- amorphous aluminum magnesium yttrium oxynitride (Al0.51Mg0.29Y0.2O1.143N0.141): r2SCAN+rVV10 (remark: a learned potential made the glass) vibrational entropy S_vib at 300 K 1.89 k_B per atom, zero-point energy 80.2 meV atom⁻¹
- amorphous Zr65Ba19Ti16 oxide: r2SCAN+rVV10 (remark: a learned potential made the glass) vibrational entropy S_vib at 300 K 2.48 k_B per atom, zero-point energy 65.4 meV atom⁻¹
- amorphous hafnium lanthanum yttrium oxynitride (Hf0.7La0.23Y0.07O0.868N0.655): r2SCAN+rVV10 (remark: a learned potential made the glass) vibrational entropy S_vib at 300 K 2.72 k_B per atom, zero-point energy 62.4 meV atom⁻¹
- a-Si0.44H0.3C0.19O0.07 (ρ = 2.209 g/cm³): r2SCAN+rVV10 (remark: a learned potential made the glass) vibrational entropy S_vib at 300 K 1.37 k_B per atom, zero-point energy 132 meV atom⁻¹
- a-La0.53Te0.47O1.73: r2SCAN+rVV10 (remark: a learned potential made the glass) vibrational entropy S_vib at 300 K 3.10 k_B per atom, zero-point energy 55.5 meV atom⁻¹
- a-Hf0.49Al0.4Zn0.11O1.69: r2SCAN+rVV10 (remark: a learned potential made the glass) vibrational entropy S_vib at 300 K 2.14 k_B per atom, zero-point energy 75.4 meV atom⁻¹
- amorphous In51Ge22Si14Zn13 oxide: r2SCAN+rVV10 (remark: a learned potential made the glass) vibrational entropy S_vib at 300 K 2.44 k_B per atom, zero-point energy 71.6 meV atom⁻¹
- amorphous Fe72Zr13P9Co6: r2SCAN meta-GGA (remark: a learned potential made the glass) vibrational entropy S_vib at 300 K 3.61 k_B per atom, zero-point energy 36.5 meV atom⁻¹
- amorphous Co0.69P0.24Mo0.07 alloy: r2SCAN meta-GGA (remark: a learned potential made the glass) vibrational entropy S_vib at 300 K 3.27 k_B per atom, zero-point energy 42.4 meV atom⁻¹
- amorphous gallium indium oxide (Ga0.57In0.43O1.5): r2SCAN+rVV10 (remark: a learned potential made the glass) vibrational entropy S_vib at 300 K 2.48 k_B per atom, zero-point energy 66.4 meV atom⁻¹
- amorphous In95Zn5 oxide: r2SCAN+rVV10 (remark: a learned potential made the glass) vibrational entropy S_vib at 300 K 2.74 k_B per atom, zero-point energy 59.2 meV atom⁻¹
- amorphous Si69Zr24B7 oxynitride with 50% N: r2SCAN+rVV10 (remark: a learned potential made the glass) vibrational entropy S_vib at 300 K 1.59 k_B per atom, zero-point energy 101 meV atom⁻¹
- amorphous Ti51Mg49 oxide: r2SCAN+rVV10 (remark: a learned potential made the glass) vibrational entropy S_vib at 300 K 2.00 k_B per atom, zero-point energy 74.6 meV atom⁻¹
- a-Zr0.46Sc0.22Hf0.18Al0.14O1.82: r2SCAN+rVV10 (remark: a learned potential made the glass) vibrational entropy S_vib at 300 K 2.18 k_B per atom, zero-point energy 71.0 meV atom⁻¹
- a-Hf0.72W0.28O2.28: r2SCAN+rVV10 (remark: a learned potential made the glass) vibrational entropy S_vib at 300 K 2.48 k_B per atom, zero-point energy 70.4 meV atom⁻¹
- a-In0.55Ge0.21Sn0.14W0.1O1.82: r2SCAN+rVV10 (remark: a learned potential made the glass) vibrational entropy S_vib at 300 K 2.54 k_B per atom, zero-point energy 67.9 meV atom⁻¹
- a-Sn0.46Ga0.35Zn0.19O1.64: r2SCAN+rVV10 (remark: a learned potential made the glass) vibrational entropy S_vib at 300 K 2.39 k_B per atom, zero-point energy 68.0 meV atom⁻¹
- amorphous B58Si24Y18 oxynitride with 43% N: r2SCAN+rVV10 (remark: a learned potential made the glass) vibrational entropy S_vib at 300 K 1.56 k_B per atom, zero-point energy 115 meV atom⁻¹
- a-Se0.53Ge0.25Te0.14Si0.08: r2SCAN+rVV10 (remark: a learned potential made the glass) vibrational entropy S_vib at 300 K 4.77 k_B per atom, zero-point energy 29.7 meV atom⁻¹
- a-Si0.61Sr0.2Al0.19O1.7: r2SCAN+rVV10 (remark: a learned potential made the glass) vibrational entropy S_vib at 300 K 1.98 k_B per atom, zero-point energy 93.7 meV atom⁻¹
- amorphous aluminum silicon oxynitride (Al0.72Si0.28O0.82N0.547): r2SCAN+rVV10 (remark: a learned potential made the glass) vibrational entropy S_vib at 300 K 1.46 k_B per atom, zero-point energy 97.4 meV atom⁻¹
- a-In0.42Sn0.4W0.18O1.97: r2SCAN+rVV10 (remark: a learned potential made the glass) vibrational entropy S_vib at 300 K 2.53 k_B per atom, zero-point energy 67.6 meV atom⁻¹
- a-Si0.91Ba0.09Ox: r2SCAN+rVV10 (remark: a learned potential made the glass) vibrational entropy S_vib at 300 K 1.84 k_B per atom, zero-point energy 101 meV atom⁻¹
- a-Hf0.65Ba0.35O1.65: r2SCAN+rVV10 (remark: a learned potential made the glass) vibrational entropy S_vib at 300 K 2.91 k_B per atom, zero-point energy 59.0 meV atom⁻¹